DFT results

According to r2SCAN+rVV10, I-42d CuAlSe2(110) on F-43m CuBr(110) (remark: this method missed its lab check) has a barrier height for holes going from CuAlSe2 to CuBr of -0.26 eV and a barrier height for electrons going from CuBr to CuAlSe2 of 0.39 eV. At the r2SCAN+rVV10 with HSE06 band edges level, the fluorite CaF2(111)/hexagonal MoTe2(0001) interface shows a barrier height for holes going from CaF2 to MoTe2 of -4.12 eV and a barrier height for electrons going from MoTe2 to CaF2 of 4.16 eV. According to r2SCAN+rVV10 with HSE06 band edges, the hexagonal BN(0001)/cubic Ge(111) interface has a barrier height for holes going from BN to Ge of -2.71 eV and a barrier height for electrons going from Ge to BN of 2.13 eV. At the r2SCAN+rVV10 with HSE06 band edges level, the cubic PbS(100)/tetragonal CdSnP2(100) interface shows a barrier height for holes going from PbS to CdSnP2 of 1.27 eV. According to r2SCAN+rVV10 with HSE06 band edges, I4/mmm Rb2CaH4(001) on I4/mmm Ba2SnO4(001) has a barrier height for holes going from Rb2CaH4 to Ba2SnO4 of 0.411 eV and a barrier height for electrons going from Ba2SnO4 to Rb2CaH4 of 0.416 eV. According to r2SCAN+rVV10 with HSE06 band edges, P42/mnm MgF2(100) on P3221 SiO2(01-11) has a barrier height for holes going from MgF2 to SiO2 of -1.93 eV and a barrier height for electrons going from SiO2 to MgF2 of -0.163 eV. At the r2SCAN+rVV10 with HSE06 band edges level, I-42d CdGeAs2(110) on I-42d AgAlSe2(110), fit 3 (remark: this method missed its lab check) shows a barrier height for holes going from CdGeAs2 to AgAlSe2 of 1.14 eV and a barrier height for electrons going from AgAlSe2 to CdGeAs2 of -0.72 eV. According to r2SCAN+rVV10 with HSE06 band edges, the emplectite BiCuS2(001)/rock-salt MgO(100) interface has a barrier height for holes going from BiCuS2 to MgO of 0.59 eV and a barrier height for electrons going from MgO to BiCuS2 of -4.90 eV. At the r2SCAN+rVV10 with dielectric-dependent hybrid r2SCAN band edges level, P-4m2 InGaAs2(001) [zincblende (100)] on I-42d MgGeP2(001) (remark: not checked against measurements) shows a barrier height for holes going from InGaAs2 to MgGeP2 of 0.80 eV and a barrier height for electrons going from MgGeP2 to InGaAs2 of -0.87 eV. At the r2SCAN+rVV10 with HSE06 band edges level, Fm-3m RbI(110) on F-43m GaN(110) shows a barrier height for holes going from RbI to GaN of -0.59 eV and a barrier height for electrons going from GaN to RbI of 1.02 eV. According to r2SCAN+rVV10 with HSE06 band edges, the cubic KMgF3(100)/defect chalcopyrite ZnIn2Se4(100) interface has a barrier height for holes going from KMgF3 to ZnIn2Se4 of -2.34 eV and a barrier height for electrons going from ZnIn2Se4 to KMgF3 of 5.64 eV. At the r2SCAN+rVV10 with dielectric-dependent hybrid r2SCAN band edges level, the chalcopyrite CuAlTe2(110)/tetragonal InGaAs2(100) [zincblende (110)] interface (remark: not checked against measurements) shows a barrier height for holes going from CuAlTe2 to InGaAs2 of -0.07 eV and a barrier height for electrons going from InGaAs2 to CuAlTe2 of 1.58 eV. At the r2SCAN+rVV10 with HSE06 band edges level, P4/nmm LaCuOS(102) on Pnma Sb2Se3(100) shows a barrier height for holes going from LaCuOS to Sb2Se3 of 0.752 eV and a barrier height for electrons going from Sb2Se3 to LaCuOS of 2.27 eV. At the r2SCAN+rVV10 with HSE06 band edges level, the monoclinic ZnSiO3(100)/rhombohedral ZnTiO3(0001) interface shows a barrier height for holes going from ZnSiO3 to ZnTiO3 of -0.31 eV and a barrier height for electrons going from ZnTiO3 to ZnSiO3 of 0.48 eV. According to r2SCAN+rVV10 with HSE06 band edges, the rhombohedral Ga2O3(0001)/hexagonal MoS2(0001) interface has a barrier height for holes going from Ga2O3 to MoS2 of -1.21 eV and a barrier height for electrons going from MoS2 to Ga2O3 of 1.98 eV. At the r2SCAN+rVV10 with HSE06 band edges level, the hexagonal GaN(11-20)/cubic MgAl2O4(111) interface shows a barrier height for holes going from GaN to MgAl2O4 of 0.86 eV and a barrier height for electrons going from MgAl2O4 to GaN of -3.21 eV. According to r2SCAN+rVV10 with HSE06 band edges, the cubic RbHgF3(110)/cubic Si(100) interface, coincidence cell 4 has a barrier height for holes going from RbHgF3 to Si of -1.31 eV and a barrier height for electrons going from Si to RbHgF3 of -0.201 eV. At the r2SCAN+rVV10 with HSE06 band edges level, the cubic InP(110)/tetragonal InGaP2(100) [zincblende (110)] interface (remark: not checked against measurements) shows a barrier height for holes going from InP to InGaP2 of 0.01 eV and a barrier height for electrons going from InGaP2 to InP of -0.39 eV. According to r2SCAN+rVV10 with HSE06 band edges, Fm-3m PbS(100) on P4/nmm SrHCl(001), fit 2 has a barrier height for holes going from PbS to SrHCl of 2.73 eV and a barrier height for electrons going from SrHCl to PbS of -1.87 eV. According to r2SCAN+rVV10 with HSE06 band edges, C2/m SrBi2O4(100) on R-3m NaInSe2(10-14) has a barrier height for holes going from SrBi2O4 to NaInSe2 of -0.68 eV and a barrier height for electrons going from NaInSe2 to SrBi2O4 of 1.07 eV. At the r2SCAN+rVV10 with HSE06 band edges level, the α-GaGeTe(0001)/rhombohedral La2GeI2(0001) interface shows a barrier height for holes going from GaGeTe to La2GeI2 of 0.645 eV and a barrier height for electrons going from La2GeI2 to GaGeTe of 0.813 eV. At the r2SCAN+rVV10 with HSE06 band edges level, the α-CdP2(100)/palmierite-type Ba3P2O8(01-15) interface shows a barrier height for holes going from CdP2 to Ba3P2O8 of 3.02 eV and a barrier height for electrons going from Ba3P2O8 to CdP2 of -1.92 eV. According to r2SCAN+rVV10 with HSE06 band edges, R-3m BaSiF6(11-20) on P63/mmc InSe(0001) has a barrier height for holes going from BaSiF6 to InSe of -4.70 eV and a barrier height for electrons going from InSe to BaSiF6 of 4.49 eV. According to r2SCAN+rVV10 with HSE06 band edges, Fd-3m Mg2GeO4(110) on Fd-3m ZnAl2O4(110) has a barrier height for holes going from Mg2GeO4 to ZnAl2O4 of -0.791 eV and a barrier height for electrons going from ZnAl2O4 to Mg2GeO4 of -1.58 eV. According to r2SCAN+rVV10 with HSE06 band edges, the orthorhombic V2MoO8(010)/Ruddlesden-Popper Ca3Ti2O7(100) interface has a barrier height for holes going from V2MoO8 to Ca3Ti2O7 of 0.66 eV and a barrier height for electrons going from Ca3Ti2O7 to V2MoO8 of -1.42 eV. At the r2SCAN+rVV10 with HSE06 band edges level, Fm-3m CaO(100) on Pnnm RuSb2(101) shows a barrier height for holes going from CaO to RuSb2 of -2.35 eV and a barrier height for electrons going from RuSb2 to CaO of 2.45 eV. At the r2SCAN+rVV10 with HSE06 band edges level, the rhombohedral MoS2(0001)/cubic ZrO2(111) interface shows a barrier height for holes going from MoS2 to ZrO2 of 2.33 eV and a barrier height for electrons going from ZrO2 to MoS2 of -1.26 eV. According to r2SCAN+rVV10 with HSE06 band edges, Pnma LaScO3(001) on Imma MgB7(010) has a barrier height for holes going from LaScO3 to MgB7 of -2.32 eV and a barrier height for electrons going from MgB7 to LaScO3 of 1.37 eV. At the r2SCAN+rVV10 level, the tetragonal InGaAs2(001) [zincblende (100)]/cubic CdSe(100) interface, coincidence cell 4 (remark: not checked against measurements) shows a barrier height for holes going from InGaAs2 to CdSe of 0.55 eV and a barrier height for electrons going from CdSe to InGaAs2 of -0.13 eV. According to r2SCAN+rVV10 with HSE06 band edges, Fm-3m KF(100) on Pm-3m BaSnO3(100) has a barrier height for holes going from KF to BaSnO3 of -3.45 eV and a barrier height for electrons going from BaSnO3 to KF of 2.36 eV. At the r2SCAN+rVV10 with HSE06 band edges level, the cubic BP(110)/tetragonal SnO(001) interface shows a barrier height for holes going from BP to SnO of -0.07 eV and a barrier height for electrons going from SnO to BP of 1.64 eV. According to r2SCAN+rVV10 with HSE06 band edges, the tetragonal SnO2(110)/SiC(110) [F-43m] interface has a barrier height for holes going from SnO2 to SiC of -1.79 eV and a barrier height for electrons going from SiC to SnO2 of -1.16 eV.